Computed values

BaAsF7 [P-1, triclinic], potassium replacing barium
functional: r2SCAN with HSE06 band edges
E_ZPL (electron capture, initial charge 0): 4.83 eV
structural relaxation energy after a defect of charge 0 captures an electron: 2.99 eV
mean energy of the phonons coupled to electron capture by a center of charge 0: 44 meV
lower bound on the Huang–Rhys factor S for electron capture in charge state 0: 68.4
classical barrier for nonradiative electron capture in the 0 charge state: 0.28 eV
PL peak position for radiative electron capture by the 0 charge state: 1.84 eV

Sn6In12Ca [R-3, rhombohedral]
functional: r2SCAN meta-GGA
number of 5s electrons per indium atom in filled states: 1.3
centre of gravity of the occupied In 5s states with respect to the Fermi energy: -4.85 eV
number of 5p electrons per indium atom in filled states: 1.8
centre of gravity of the occupied In 5p states with respect to the Fermi energy: -3.41 eV
number of 5s electrons per tin atom in filled states: 1.5
centre of gravity of the occupied Sn 5s states with respect to the Fermi energy: -6.80 eV

PdSrO3 [Cmcm, orthorhombic]
functional: r2SCAN meta-GGA
C11: 312 GPa
C12: 90.2 GPa
C13: 67.6 GPa
C22: 201 GPa
C23: 128 GPa
C33: 297 GPa

(11-20) Mg2SeTe surface [R-3m, rhombohedral], film thickness 10.0 Å
functional: MS2
valence band maximum below the vacuum level: 4.84 eV

Ga4Rh2LaSr [Amm2, orthorhombic]
functional: r2SCAN meta-GGA
optical dielectric constant (real part, 633 nm): -3.2
imaginary permittivity ε″ at 633 nm: 14

In4Sb2S9 [P-3c1, trigonal]
functional: r2SCAN shifted to the HSE06 gap
n(0): 3.14
high-frequency dielectric constant: 9.85
refractive index n (λ = 589 nm): 3.67
zero-frequency electronic birefringence Δn(0): 0.006
birefringence (λ = 589 nm): 0.073
photon energy at which the direct absorption coefficient reaches 1 μm⁻¹: 1.59 eV

Fe2YBaO5 [Pmma, orthorhombic]
functional: r2SCAN+U
maximum spin moment within an atomic sphere: 3.73 Bohr magnetons

La3GaGe [Pmmn]
functional: r2SCAN meta-GGA
number of 5d electrons per lanthanum atom in filled states: 2.1
centre of gravity of the occupied La 5d states with respect to the Fermi energy: -1.37 eV
number of 4f electrons per lanthanum atom in filled states: 0.1
centre of gravity of the occupied La 4f states with respect to the Fermi energy: -1.00 eV
number of 4s electrons per gallium atom in filled states: 1.2
centre of gravity of the occupied Ga 4s states with respect to the Fermi energy: -5.68 eV